Computed values

Calculations on interstitial Se in rock-salt CaSe in Fm-3m with HSE06 hybrid DFT yield a transition level above valence band (+1/0) of 0.26 eV and a transition level below conduction band (+1/0) of 2.70 eV. With r2SCAN meta-GGA, we obtain for Sr4HfO6 in R-3c (300 K) a lattice thermal conductivity of 2.9 W/(m K), an isotopically pure lattice thermal conductivity of 2.9 W/(m K), a lattice thermal conductivity in 100 nm grains of 2.3 W/(m K), a lattice thermal diffusivity of 1.3 mm²/s, an isochoric heat capacity of 2.27 MJ/(m³ K) and a heat capacity weighted anharmonic linewidth percent of frequency of 2.8. Calculations on Pt7SbS8 in P1 (distant dopant pair) with GFN1-xTB (tight binding) yield an interaction energy of the pair (negative for attraction) of 0.157 eV. Calculations on PrOsPO in P4/nmm with r2SCAN meta-GGA yield a field gradient Vzz (P) of -3.53 ×10²¹ V/m², a field gradient's asymmetry (P) of 0.00, a field gradient Vzz (O) of 0.83 ×10²¹ V/m², a field gradient's asymmetry (O) of 0.00, a quadrupole coupling size (O) of 0.513 MHz and a highest NQR line (O) of 0.154 MHz. With r2SCAN meta-GGA, we obtain for the (102) surface of Cu2AlBS4 in I-4 (ending in S over Cu2AlBS2, from the bulk band edges) a surface ionization energy of 5.7 eV. Calculations on ReWTe4 in P-3m1 with DFT-LDA yield a density of states within about 0.4 eV of the Fermi level of 0.555 states/eV per atom and a largest spin moment on one atom of 0.000 μB. Calculations on CrGe2 in Pnma with r2SCAN meta-GGA yield a largest atomic moment of 2.59 μB, a magnetisation of 0.00 T, a size of the spin polarisation at Fermi level of 0.00 % and a lead of parallel spins over the best other order of -74 meV per magnetic atom. With r2SCAN meta-GGA, we obtain for BaBiF7 in P21/c an energy above hull of 19 meV/atom, a cohesive energy of 3.97 eV/atom, a density of 5.75 g/cm³ and a formation energy with spin-orbit coupling of -2.747 eV/atom. Calculations on C16H10Fe4O12S4 in P-1 with r2SCAN+rVV10 shifted to the HSE06 gap yield a refractive index at 589 nm (at 13° from a) of 1.97, a refractive index at 589 nm (at 30° from c) of 2.03 and a refractive index at 589 nm (at 19° from b) of 2.13. With r2SCAN+rVV10 with HSE06 band edges, we obtain for a Ba-for-K substitution (BaK) in KCu2NbSe4 in Ama2 (under the most favorable growth conditions for the defect) (remark: further charges may be stable) a formation energy with Fermi level in mid gap of 0.51 eV. With r2SCAN meta-GGA, we obtain for Y3Rh4In in R-3m a plasma frequency of 3.69 eV, a rms Fermi velocity of 5.10 ×10⁵ m/s and a resistivity times mean free path of 20.3 ×10⁻¹⁶ Ω m². Calculations on Sn2B2O5 in P1 with r2SCAN meta-GGA yield a largest Pockels coefficient of 2.02 pm/V, a largest n3r of 18.4 pm/V and a largest n3r over the permittivity along the field of 1.30 pm/V.